Q: What does r²SCAN+rVV10 give for La4IrAsSe2 [P2/m]?
A: The imaginary dielectric function ε$_{2}$ (interband only) at 0.5 eV is 26, the imaginary dielectric function ε$_{2}$ (interband only) at 0.75 eV is 7.4, the imaginary dielectric function ε$_{2}$ (interband only) at 1 eV is 3.7, the imaginary dielectric function ε$_{2}$ (interband only) at 1.25 eV is 2.7, the imaginary dielectric function ε$_{2}$ (interband only) at 1.5 eV is 3.0 and the imaginary dielectric function ε$_{2}$ (interband only) at 2 eV is 3.9.

Q: What does HSE give for a zinc-on-aluminum substitution ($\mathrm{Zn_{Al}}$) (site 4 of 5) in Al$_{5}$CuTi$_{4}$ [P3m1] (1 of 20 replaced)?
A: The substitution energy is 0.50 eV.

Q: What does r²SCAN give for Sr2InF7 [P21/c]?
A: The elastic stiffness constant C$_{44}$ is 37.7 GPa, the elastic stiffness constant C$_{55}$ is 43.2 GPa, the elastic stiffness constant C$_{66}$ is 41.8 GPa, the elastic stiffness constant C$_{15}$ is -1.2 GPa, the elastic stiffness constant C$_{25}$ is -1.5 GPa and the elastic stiffness constant C$_{35}$ is 2.1 GPa.

Task: estimate the r²SCAN result for Ni$_{2}$B [I4/mcm] (+1.2% [001] uniaxial strain).
Answer: lowest q = 0 optical phonon frequency ν$_{opt}$ (minus sign if imaginary) 148.9 cm-1

Q: What does r²SCAN+SOC give for neutral phosphorus on the arsenic site ($\mathrm{P_{As}}$) in Y$_{4}$AsP$_{2}$ [P2$_{1}$/m] (28-atom cell, μ$_{i}$ = μ$_{i}$(pure element)) (remark: doubtful: it includes the strain energy of another functional's geometry)?
A: The defect formation energy is 0.10 eV.

Q: What does HSE give for Nb$_{2}$Zr$_{2}$CN$_{3}$(11$\bar{2}$0) [R3m] (d$_{slab}$ = 6.4 Å)?
A: The density of states within about 0.2 eV of the Fermi energy is 0.297 states/eV per atom.

Q: What does r²SCAN+rVV10 give for C$_{20}$H$_{26}$CoF$_{8}$N$_{4}$O$_{10}$ [P$\bar{1}$]?
A: The Co-site V$_{zz}$ is -10.4 ×10²¹ V/m², the η of the EFG at Co is 0.77, the size of the Co NMR quadrupolar coupling C$_{Q}$ is 106 MHz and the highest Co NQR frequency is 21.3 MHz.

Q: What does HSE give for CsUOSe2 [P21/m]?
A: The maximum absolute local magnetic moment on U (atomic-sphere integration) is 0.82 Bohr magnetons.

Q: What does vdW-DF give for ordered MgSe$_{0.5}$Te$_{0.5}$ [I$\bar{4}$2d] (under 3 GPa pressure)?
A: The average volume per atom is 29.7 Å³ per atom.

Q: What does r²SCAN + SOC give for Ni2In-type SrF$_{2}$?
A: The r2SCAN+SOC band gap is 7.03 eV.

Task: estimate the PET-OMat-S (machine-learned potential) result for In$_{2}$S$_{2}$Se [I4$_{1}$md].
Answer: incompressibility 17 GPa

Task: estimate the r²SCAN with HSE06 band edges result for a fluorine-on-oxygen substitution ($\mathrm{F_{O}}$) in HP-clinoenstatite MgSiO$_{3}$ (8f position, fractional coordinates 0.12, 0.27, 0.13, synthesis conditions most favouring the defect).
Answer: defect formation energy ΔH$_{D}$,q (q = +1, E$_{F}$ = E$_{V}$) -2.68 eV and defect formation energy ΔH$_{D}$,q (q = -1, E$_{F}$ = E$_{V}$) 7.98 eV